Calculations on CsAs4F13 [I-4] with DFT (r2SCAN) yield a unit-cell volume (36 atoms) of 609.9 Å³ and a volume per atom of 16.94 Å³.

With DFT (PBEsol), we obtain for Cu3V [Fm-3m] a unit-cell volume of 188.2 Å³ and a number of atoms in the cell of 16.

Calculations on As2S9 [P321] with r2SCAN+rVV10 yield a unit-cell volume (11 atoms) of 463.1 Å³.

Calculations on Al2STe2 [Imm2] with PET-OMAD-S (machine-learned potential) yield a unit-cell volume of 281.5 Å³ and a number of formula units Z of 2.

With PBE+U, we obtain for V2CuRb2O7 [Cc] a unit-cell volume of 981.6 Å³ and a number of atoms in the cell of 48.

With PBE+U, we obtain for Ni3Co6GdAs5 [P63/mmc] a unit-cell volume (30 atoms) of 427.2 Å³.

With DFT (r2SCAN), we obtain for Sb4SiSe2S6 [R3m] a unit-cell volume (hexagonal axes, 39 atoms) of 1044 Å³.

Calculations on InGa3Al4N8 [R3m] with hybrid DFT (HSE06) yield a unit-cell volume (hexagonal axes, 48 atoms) of 545.0 Å³.

Calculations on cubic perovskite BaNbO3 [Pm-3m] with AM05 yield a unit-cell volume of 68.35 Å³ and a number of atoms in the cell of 5.

Calculations on HgLi2SiSe2Te2 [Fmm2] with DFT (r2SCAN) yield a unit-cell volume (32 atoms) of 873.1 Å³ and a volume per atom of 27.29 Å³.

With GFN1-xTB (tight binding), we obtain for SnGe7 [P-43m] a unit-cell volume of 201.4 Å³ and a number of formula units Z of 1.

Calculations on Si2CGe [P3m1] with PET-OMAD-S (machine-learned potential) yield a unit-cell volume of 59.90 Å³ and a number of atoms in the cell of 4.